Calculations on monoclinic CO<sub>5</sub>Ti<sub>4</sub> (C2/m, #12) with PBEsol yield a unit cell volume (20 atoms) of 213.6 Å³ and a volume per atom of 10.68 Å³. With PBE, we obtain for cubic indium (In) (Im-3m, #229) a cell volume V of 55.40 Å³, a number of atoms in the cell of 2 and a volume per atom of 27.70 Å³. Calculations on rhombohedral ordered Na<sub>0.5</sub>Li<sub>0.5</sub>Ta<sub>0.75</sub>Nb<sub>0.25</sub>O<sub>3</sub> (R3, #146) with SevenNet-0 (machine-learned potential) yield a unit-cell volume (hexagonal axes) of 705.3 Å³, a number of atoms in the cell of 60 and a volume per atom of 11.75 Å³. Calculations on orthorhombic RuSe<sub>3</sub>Th (Pnma, #62) with r²SCAN+rVV10 yield a volume of the conventional unit cell (Z = 4) of 429.8 Å³. With PBE, we obtain for PtAl (Cmcm) a cell volume V of 121.1 Å³ and a number of atoms in the cell of 8. With HSE06, we obtain for orthorhombic Ag<sub>3</sub>CuO<sub>32</sub>Ta<sub>12</sub> (P222, #16) a unit cell volume of 529.4 Å³ and a number of formula units Z of 1. With r²SCAN+rVV10, we obtain for AgSb7Te16F48 (P1) a unit cell volume of 1284 Å³ and a number of formula units Z of 1. Calculations on 1T-SSeSn with PBE+D3(BJ) yield a unit-cell volume of 71.76 Å³ and a number of formula units Z of 1. With HSE06, we obtain for orthorhombic ordered RbZn<sub>1.5</sub>Cd<sub>2.5</sub>PAs<sub>2</sub> (Fmm2, #42) a conventional cell volume of 1610 Å³ and a number of atoms in the cell of 64. With r2SCAN, we obtain for tetragonal SeTe<sub>5</sub>Zn<sub>6</sub> (P-4m2, #115) a unit cell volume (12 atoms) of 330.6 Å³. Calculations on tetragonal Ag<sub>24</sub>As<sub>7</sub>O<sub>32</sub>P (P-4, #81) with HSE06 yield a volume of the conventional unit cell (Z = 1) of 992.6 Å³ and a volume per atom of 15.51 Å³. Calculations on hexagonal CaGeInRh<sub>3</sub> (P-6m2, #187) with HSE06 yield a volume of the unit cell of 111.4 Å³ and a number of formula units Z of 1. With r2SCAN, we obtain for cubic Nb<sub>3</sub>Ru (Pm-3n, #223) a unit-cell volume (Z = 2) of 135.8 Å³ and a volume per atom of 16.97 Å³. Calculations on orthorhombic AuGa (Pnma, #62) with r²SCAN+rVV10 yield a unit-cell volume of 139.4 Å³ and a number of formula units Z of 4. Calculations on α-manganese molybdate with r²SCANh yield a unit cell volume of 680.6 Å³, a number of formula units Z of 8 and a volume per atom of 14.18 Å³. Calculations on orthorhombic Ni<sub>6</sub>Pd<sub>2</sub>SbSn<sub>3</sub> (Pmm2, #25) with HSE06 yield a cell volume of 191.8 Å³, a number of formula units Z of 1 and a volume per atom of 15.98 Å³. With PBEsol, we obtain for tetragonal ordered Hf<sub>0.5</sub>Zr<sub>0.5</sub>C (P4/mmm, #123) a volume of the unit cell of 49.88 Å³ and a number of atoms in the cell of 4. Calculations on tetragonal tantala (Ta<sub>2</sub>O<sub>5</sub>) (I4/mmm, #139) with LDA yield a unit cell volume of 260.7 Å³ and a number of formula units Z of 2. Calculations on orthorhombic Al<sub>3</sub>BaMg (F222, #22) with HSE06 yield a cell volume V (20 atoms) of 500.8 Å³. Calculations on monoclinic O<sub>7</sub>ScSi<sub>2</sub>Y (C2, #5) with PBEsol yield a volume of the unit cell (Z = 2) of 266.0 Å³. With PBE, we obtain for RhCo (P-6m2) a cell volume V of 25.73 Å³ and a number of atoms in the cell of 2. Calculations on rhombohedral IrO<sub>12</sub>Sc<sub>6</sub> (R-3, #148) with r2SCAN yield a conventional cell volume (hexagonal axes) of 644.7 Å³ and a number of formula units Z of 3. With r2SCAN, we obtain for tetragonal CaCu<sub>5</sub>Sb (P4/nmm, #129) a volume of the unit cell of 227.1 Å³, a number of formula units Z of 2 and a volume per atom of 16.22 Å³. Calculations on TiO2 (P3121) with PBEsol yield a volume of the unit cell (Z = 3) of 176.2 Å³ and a volume per atom of 19.58 Å³.